First-principles data

When Bi2RuAlO6 (No. 123) is calculated with revPBE (remark: another spin order may be lower), the net magnetic moment is 1.17 μB/formula unit.